Calculated properties

Formula & Space group & measured & Theory & Remark & Bulk over shear modulus & Longitudinal sound speed [km/s] & Transverse sound speed [km/s] & Mean sound speed [km/s] & Debye temperature [K] & Minimum lattice thermal conductivity [W/(m K)] \\
\hline
schreibersite (Fe$_3$P) & - & - & r2SCAN meta-GGA & metallic, and in good metals electrons carry most of the heat & 2.43 & 6.18 & 3.18 & 3.57 & 472 & 1.4 \\
tetragonal CsReF$_8$ (cesium rhenium fluoride) & No. 129 & - & r2SCAN meta-GGA & - & 2.79 & 2.19 & 1.08 & 1.21 & 144 & 0.38 \\
tetragonal GaTiTaO$_6$ (gallium titanium tantalum oxide) & No. 102 & - & r2SCAN meta-GGA & - & 2.04 & 7.57 & 4.12 & 4.59 & 621 & 1.8 \\
BaCdOSe & P63mc & - & r²SCAN+rVV10 & - & 2.48 & 3.80 & 1.95 & 2.18 & 222 & 0.50 \\
La2Au3Zn4Ga & P-4m2 & - & r2SCAN meta-GGA & metallic, and in good metals electrons carry most of the heat & 5.11 & 3.43 & 1.35 & 1.53 & 167 & 0.46 \\
La2Sc3In4 & P21/c & - & r2SCAN meta-GGA & metallic, and in good metals electrons carry most of the heat & 1.90 & 4.19 & 2.33 & 2.59 & 256 & 0.54 \\
orthorhombic Ca-Au-Ga compound CaAuGa & No. 62 & - & r2SCAN meta-GGA & metallic, and in good metals electrons carry most of the heat & 2.46 & 3.72 & 1.91 & 2.14 & 230 & 0.55 \\
tetragonal Pt$_{12}$Si$_5$ (platinum silicide) & No. 85 & - & r2SCAN meta-GGA & metallic, and in good metals electrons carry most of the heat & 4.77 & 4.14 & 1.68 & 1.90 & 230 & 0.69 \\
hexagonal Mg-Pt-Al compound Mg$_2$PtAl$_3$ & No. 194 & - & r2SCAN meta-GGA & metallic, and in good metals electrons carry most of the heat & 1.72 & 5.84 & 3.35 & 3.72 & 431 & 1.1 \\
TaNb5W2 & I4/mmm & - & r2SCAN meta-GGA & metallic, and in good metals electrons carry most of the heat & 5.02 & 4.64 & 1.84 & 2.09 & 240 & 0.69 \\
orthorhombic Ba-Rh-In compound Ba$_3$Rh$_3$In & No. 63 & - & r2SCAN meta-GGA & metallic, and in good metals electrons carry most of the heat & 2.70 & 3.16 & 1.57 & 1.77 & 174 & 0.39 \\
orthorhombic Ba-Sr-Ir compound BaSrIr$_2$ & No. 38 & - & r2SCAN meta-GGA & metallic, and in good metals electrons carry most of the heat & 2.59 & 3.16 & 1.60 & 1.79 & 173 & 0.37 \\
SrGa2Al & Pnma & - & r2SCAN meta-GGA & metallic, and in good metals electrons carry most of the heat & 1.32 & 4.94 & 3.03 & 3.35 & 351 & 0.76 \\
tetragonal Ag$_2$MgGeTe$_4$ & No. 121 & - & r²SCAN+rVV10 & - & 3.44 & 3.39 & 1.55 & 1.75 & 165 & 0.36 \\
monoclinic Ca$_2$CuTaO$_6$ (calcium copper tantalum oxide) & No. 11 & - & r2SCAN meta-GGA & - & 1.92 & 5.96 & 3.31 & 3.68 & 481 & 1.3 \\
auricupride (Cu$_3$Au) & - & Debye temperature = 285 K (calorimetric, ordered) & r2SCAN meta-GGA & metallic, and in good metals electrons carry most of the heat & 3.13 & 4.31 & 2.04 & 2.30 & 291 & 0.84 \\
Sr3MgGe2O8 & P-3m1 & - & r2SCAN meta-GGA & - & 1.70 & 6.08 & 3.49 & 3.88 & 484 & 1.3 \\
tetragonal La-Au-Ga-Al compound La$_2$Au$_4$Ga$_3$Al & No. 115 & - & r2SCAN meta-GGA & metallic, and in good metals electrons carry most of the heat & 2.82 & 3.82 & 1.87 & 2.11 & 228 & 0.56 \\
rhombohedral Mg-Ni-Bi compound Mg$_4$Ni$_5$Bi$_4$ & No. 160 & - & r2SCAN meta-GGA & metallic, and in good metals electrons carry most of the heat & 2.20 & 3.91 & 2.08 & 2.33 & 262 & 0.64 \\
hexagonal Hf-Ni-Ga-Al compound Hf$_3$NiGa$_2$Al$_3$ & No. 189 & - & r2SCAN meta-GGA & metallic, and in good metals electrons carry most of the heat & 1.60 & 5.24 & 3.06 & 3.39 & 397 & 0.98 \\
monoclinic Ba-Sr compound Ba$_2$Sr$_5$ & No. 12 & - & r2SCAN meta-GGA & metallic, and in good metals electrons carry most of the heat & 1.82 & 2.49 & 1.40 & 1.56 & 120 & 0.20 \\
trigonal SrAl$_2$H$_2$ (strontium aluminum hydride) & No. 164 & - & r2SCAN meta-GGA & metallic, and in good metals electrons carry most of the heat & 1.14 & 5.89 & 3.75 & 4.12 & 478 & 1.1 \\
monoclinic Li$_2$RuO$_3$ (lithium ruthenium oxide) & No. 12 & - & r2SCAN meta-GGA & - & 1.59 & 6.78 & 3.96 & 4.40 & 636 & 1.9 \\
monoclinic Mn-Ni-Pt compound Mn$_2$Ni$_3$Pt$_2$ & No. 12 & - & r2SCAN meta-GGA & metallic, and in good metals electrons carry most of the heat & 2.26 & 4.79 & 2.53 & 2.83 & 359 & 1.0 \\
rhombohedral Zn$_3$B$_7$O$_{13}$F & No. 161 & - & r2SCAN meta-GGA & - & 1.61 & 8.57 & 5.00 & 5.54 & 791 & 2.4 \\
tetragonal CuRh$_2$O$_4$ & - & - & r2SCAN meta-GGA & - & 3.79 & 5.72 & 2.53 & 2.85 & 384 & 1.2 \\
tetragonal MgSc$_4$Se$_5$ (magnesium scandium selenide) & No. 87 & - & r2SCAN meta-GGA & metallic, and in good metals electrons carry most of the heat & 2.01 & 5.31 & 2.90 & 3.24 & 353 & 0.83 \\
monoclinic C$_7$H$_{11}$N$_3$O$_5$ & No. 4 & - & r²SCAN+rVV10 & - & 2.84 & 3.87 & 1.89 & 2.13 & 313 & 1.0 \\
LaMg5In7 & Imm2 & - & r2SCAN meta-GGA & metallic, and in good metals electrons carry most of the heat & 2.46 & 3.62 & 1.86 & 2.08 & 213 & 0.48 \\
Rb2TaBr6 & Fm-3m & - & r²SCAN+rVV10 & - & 3.13 & 2.29 & 1.09 & 1.22 & 115 & 0.25 \\
triclinic Rb$_2$NaNbS$_4$ (rubidium sodium niobium sulfide) & No. 2 & - & r²SCAN+rVV10 & - & 1.94 & 3.44 & 1.90 & 2.12 & 205 & 0.42 \\
HoRu2P2 & I4/mmm & - & r2SCAN meta-GGA & metallic, and in good metals electrons carry most of the heat & 1.65 & 5.95 & 3.44 & 3.82 & 457 & 1.2 \\